Compound & Space group & Theory & Result \\
\hline
rhombohedral GaAgS$_2$ & R3m & DFT-LDA & cell volume (hexagonal axes) 217.5 Å³; number of formula units Z 3; volume per atom 18.13 Å³ \\
rhombohedral Y$_2$Se$_3$ & R$\bar{3}$c & r2SCAN+rVV10 & cell volume (hexagonal axes, Z = 6) 855.9 Å³ \\
hexagonal AgCl & P6$_3$mc & DFT (PBEsol) & cell volume 101.7 Å³; number of formula units Z 2 \\
orthorhombic Hf$_2$ZrS & Cmcm & HSE06 hybrid DFT & cell volume 303.9 Å³; number of formula units Z 4; volume per atom 18.99 Å³ \\
trigonal Ni$_5$Co$_4$Ru & P3m1 & r2SCAN meta-GGA & cell volume 110.3 Å³; number of formula units Z 1 \\
InF & P4/nmm & DFT-LDA & cell volume 69.22 Å³; number of formula units Z 2 \\
WCrN & P4/nmm & DFT (PBE) & cell volume (Z = 2) 64.74 Å³ \\
triclinic TaFe$_2$NiO$_6$ & P1 & r2SCAN meta-GGA & cell volume (Z = 1) 105.9 Å³; volume per atom 10.59 Å³ \\
Sc2GeTe & I-42d & r2SCAN meta-GGA & cell volume 512.2 Å³; number of formula units Z 4 \\
CdBiS2Br & C2/m & DFT (PBEsol) & cell volume 486.3 Å³; number of formula units Z 4 \\
orthorhombic CdHg$_2$STe$_2$ & Imm2 & DFT (PBE) & cell volume 397.9 Å³; number of formula units Z 2; volume per atom 33.16 Å³ \\
monoclinic Zr$_3$HfC$_3$N & C2/m & PET-MAD-S 1.6 (machine-learned potential) & cell volume (16 atoms) 203.7 Å³ \\
WMo2B3 & Cmcm & r2SCAN meta-GGA & cell volume 247.4 Å³; number of formula units Z 4 \\
tetragonal La$_2$O$_2$Te & I4/mmm & r2SCAN meta-GGA & cell volume 224.4 Å³; number of formula units Z 2 \\
tetragonal HgMgBa$_6$ & I4/mmm & vdW-DF-C09 & cell volume 663.9 Å³; number of formula units Z 2; volume per atom 41.49 Å³ \\
SiO2 & Ima2 & non-SCC DFTB (tight binding) & cell volume (Z = 8) 402.6 Å³ \\